Simulation summary

PBE+U gives Ca₂MnF₆ (Cmce) a cell volume V of 478.4 Å³ and a number of formula units Z of 4.
DFT-r2SCAN gives AlTaO4 (Cmc21) a cell volume V (Z = 4) of 284.7 Å³ and a volume per atom of 11.86 Å³.
DFT-r2SCAN predicts that SrSnS₂ (R3̄m) has a conventional cell volume (hexagonal axes) of 317.9 Å³ and a number of atoms in the cell of 12.
r2SCAN+rVV10 predicts that C₁₁H₈Fe₂O₇S₂ (P1̄) has a unit cell volume (Z = 2) of 718.8 Å³.
DFT-r2SCAN predicts that CaMoO₃ (P1̄) has a cell volume of 123.8 Å³ and a number of formula units Z of 2.
DFT-PBE predicts that Nb3W2Mo (P3m1) has a unit cell volume of 101.4 Å³ and a number of formula units Z of 1.
DFT-r2SCAN gives strontium gehlenite (Sr₂Al₂SiO₇) a volume of the conventional unit cell (24 atoms) of 322.1 Å³.
DFT-PBEsol predicts that Ga₂B₂AsSb₃ (Pm) has a unit cell volume of 172.1 Å³ and a number of formula units Z of 1.
PET-OMAD-S (machine-learned potential) gives defect chalcopyrite zinc selenogallate a cell volume V (14 atoms) of 329.1 Å³ and a volume per atom of 23.51 Å³.
DFT-PBEsol predicts that Li₂HgGeTe₂S₂ (C2) has a conventional cell volume (16 atoms) of 407.2 Å³.
DFT-PBE predicts that NaSr (Cmcm) has a cell volume V (Z = 4) of 373.8 Å³.
DFT-HSE06 predicts that La2CdAl7 (P4mm) has a volume of the unit cell of 216.4 Å³ and a number of atoms in the cell of 10.